DFT results

Calculations on cubic perovskite NiAgF3 with PET-OMat-S (machine-learned potential) yield a volume of the unit cell of 64.51 Å³ and a number of formula units Z of 1.
Calculations on Fe5NiO8 (iron nickel oxide) (space group R-3m) with PET-OMat-S (machine-learned potential) (remark: not the ground state) yield a volume of the unit cell (hexagonal axes) of 463.6 Å³ and a number of formula units Z of 3.
Calculations on ordered In0.5Ga0.5Se0.5Te0.5 (space group P3m1) with PBE+D3(BJ) yield a volume of the unit cell of 473.5 Å³, a number of atoms in the cell of 16 and a volume per atom of 29.59 Å³.
Calculations on MgGeTi2O6 (space group R3) with PBE yield a volume of the unit cell (hexagonal axes) of 338.0 Å³, a number of formula units Z of 3 and a volume per atom of 11.27 Å³.
With PBEsol, we obtain for TiGeO4 (space group P21/c) a volume of the unit cell of 119.5 Å³ and a number of atoms in the cell of 12.
Calculations on KCsAs2F8 (space group C2) with SevenNet-l3i5 (machine-learned potential) yield a volume of the unit cell of 490.4 Å³ and a number of formula units Z of 2.
With MACE-MPA-0 (machine-learned potential), we obtain for monoclinic InGaO3 (space group C2/m) a volume of the unit cell of 239.8 Å³ and a number of atoms in the cell of 20.
With r2SCAN+D4, we obtain for aluminum monoselenide (AlSe) (space group Pnnm) a volume of the unit cell of 210.0 Å³ and a number of atoms in the cell of 8.
Calculations on the Hf-Mn-Ga compound Hf2Mn3Ga (space group P63/mmc) with r2SCAN yield a volume of the unit cell of 196.3 Å³, a number of atoms in the cell of 12 and a volume per atom of 16.36 Å³.
Calculations on aluminum diboride (AlB2) (space group P6/mmm) with CHGNet 0.3.0 (machine-learned potential) yield a volume of the unit cell (3 atoms) of 25.57 Å³.
With r2SCAN, we obtain for the Hf-Cu compound HfCu2 (space group P6/mmm) a volume of the unit cell of 44.37 Å³ and a number of atoms in the cell of 3.
Calculations on Y6SbO12 (space group R-3) with HSE06 yield a volume of the unit cell (hexagonal axes) of 768.6 Å³ and a number of atoms in the cell of 57.
With r2SCAN, we obtain for YLaO2Br2 (space group P4mm) a volume of the unit cell of 131.9 Å³ and a number of formula units Z of 1.
Calculations on the Sc-Rh-Pt compound Sc3Rh2Pt (space group P4/mmm) with SevenNet-0 (machine-learned potential) yield a volume of the unit cell (6 atoms) of 104.1 Å³ and a volume per atom of 17.35 Å³.
With optB88-vdW, we obtain for CuInBr4 (space group I-4) (remark: doubtful: it relaxed to a cell whose proportions differ from the given one's by over 8%) a volume of the unit cell (12 atoms) of 364.8 Å³.
With LDA, we obtain for Ge2SbBiTe5 (space group P3m1) a volume of the unit cell of 257.4 Å³, a number of atoms in the cell of 9 and a volume per atom of 28.60 Å³.